First-principles data

PBE+SOC gives CaMgAsI (space group Pmm2) a volume of the unit cell of 151.0 Å³ and a number of formula units Z of 1.
PBEsol predicts that Nb2O5 (space group Pmmn) has a volume of the unit cell (Z = 2) of 194.7 Å³.
HSE06+D3 predicts that YVO4 (space group I41/amd) has a volume of the unit cell of 311.0 Å³ and a number of atoms in the cell of 24.
PET-OMAD-S (machine-learned potential) gives AlGa2N3 (space group P-3m1) a volume of the unit cell of 54.25 Å³ and a number of atoms in the cell of 6.
r2SCAN+D3(BJ) predicts that VSnTiS6 (space group Cm) has a volume of the unit cell of 359.3 Å³ and a number of atoms in the cell of 18.
PBEsol gives Ga4AlN2As3 (space group R3m) a volume of the unit cell (hexagonal axes, 30 atoms) of 528.3 Å³.
r2SCAN gives Sc2RuRh (space group Fm-3m) a volume of the unit cell (16 atoms) of 261.8 Å³.
PET-OMat-S (machine-learned potential) gives MgHf2S4 (space group C2/m) a volume of the unit cell (14 atoms) of 277.6 Å³.
SevenNet-l3i5 (machine-learned potential) gives PdNiSi2 (space group Pmmn) (remark: doubtful: it relaxed to a cell whose proportions differ from the given one's by over 8%) a volume of the unit cell (8 atoms) of 104.0 Å³.
r2SCAN gives Sr2FeO3Cl (space group P4/nmm) a volume of the unit cell (Z = 2) of 220.9 Å³.
PBE+D3 gives Er-211 (BaEr2CuO5) a volume of the unit cell (36 atoms) of 481.0 Å³.
PBE+D3(BJ) gives WMoS4 (space group R3m) a volume of the unit cell (hexagonal axes) of 310.8 Å³, a number of formula units Z of 3 and a volume per atom of 17.27 Å³.
PBE gives Ba4HfZr3O12 (space group Im-3m) a volume of the unit cell of 607.8 Å³ and a number of atoms in the cell of 40.
PET-MAD-S 1.6 (machine-learned potential) predicts that Zr2MoAu (space group P4/mmm) has a volume of the unit cell of 77.26 Å³, a number of atoms in the cell of 4 and a volume per atom of 19.32 Å³.
PBEsol+U predicts that ZrTiS4 (space group P-4m2) has a volume of the unit cell (6 atoms) of 114.3 Å³.
rSCAN predicts that YScSi2O7 (space group C2) has a volume of the unit cell of 267.2 Å³ and a number of formula units Z of 2.